Calculated properties

Crystal & Space group & Case & Theory & Remark & Result \\
\hline
rhombohedral Sr6Rh5O15 & R32 & oxygen 1s core state & HSE06 hybrid DFT & - & EB measured from E_VBM 527.42 eV \\
tetragonal BaScSb & P4/nmm & - & r²SCAN+rVV10 & - & local magnetic moment on Ba 0.21 Bohr magnetons; local magnetic moment on Sc 0.78 Bohr magnetons; local magnetic moment on Sb -0.04 Bohr magnetons \\
orthorhombic Cu2CdGeSe4 & - & Sb replacing Ge & r²SCAN with HSE06 band edges & - & zero-phonon transition energy for hole capture by the q = 0 defect 0.64 eV; reorganization energy for hole capture by the q = 0 defect 0.14 eV; mean phonon energy ħω for hole capture at q = 0 18 meV; S (Huang–Rhys, lower bound) for h⁺ capture at q = 0 7.9; classical energy barrier for hole capture by multiphonon emission at charge 0 0.43 eV; free-to-bound emission peak (radiative hole capture, initial q = 0) 0.50 eV \\
tetragonal Sr5Ag2Zn & I4/mcm & - & r2SCAN meta-GGA & - & spontaneous magnetization 0.002 T; P(EF) -5 % \\
monoclinic Ge2BiSbS5 & Cm & - & WC & doubtful: it includes the strain energy of another functional's geometry & heat of formation -0.26 eV per atom \\
orthorhombic SrMg4Ga & Cmcm & - & r2SCAN meta-GGA & - & mean atomic volume 25.7 Å^3/atom \\
orthorhombic CoAu5 & Cmmm & - & WC & not the ground state & mean density of states in a window of roughly ±0.2 eV centred on EF 0.972 states/eV per atom; spin polarization ratio near the Fermi energy -69.70 %; largest local spin magnetic moment μ_spin 1.859 Bohr magnetons \\
A15 Nb3Sn & Pm-3n & +1.6% uniaxial strain along [001], other dimensions held & MACE-MPA-0 (machine-learned potential) & - & ΔE vs. the undeformed cell 3.364 meV atom⁻¹; σ (uniaxial, tension positive) 3.492 GPa \\
tetragonal VMo2O6(110) & P4_2/mnm & terminated by O over 2 O & r2SCAN meta-GGA & - & perpendicular relaxation of the outermost oxygen atoms away from the slab's central plane -0.11 angstrom \\
L12 Cu3Al(110) & - & terminated by CuAl over 2 Cu & r2SCAN meta-GGA & - & electron work function 4.26 eV \\
trigonal Zr3SeTe5 & P3m1 & -1.6% biaxial strain in the (0001) plane & HSE06+D3(BJ) & - & calculated bandgap 0.00 eV \\
trigonal KAgHfCl6 & P-31c & - & r²SCAN+rVV10 & - & mean atomic volume 28.6 Å^3/atom \\